First-principles data

At the PET-MAD-S 1.6 (machine-learned potential) level, ordered CaAuAgSi1.5Ge0.5 (#5) shows a cell volume V of 385.2 Å³ and a number of atoms in the cell of 20. At the CHGNet 0.3.0 (machine-learned potential) level, RuV3O8 (#65) (remark: doubtful: it relaxed to a cell whose proportions differ from the given one's by over 8%) shows a cell volume V of 251.8 Å³ and a number of formula units Z of 2. According to DFT-PBE, W2B (ditungsten boride) (#140) has a cell volume V (Z = 4) of 149.2 Å³. According to rev-vdW-DF2, ordered ZrS0.5Se1.5 (#156) has a cell volume V (6 atoms) of 147.4 Å³.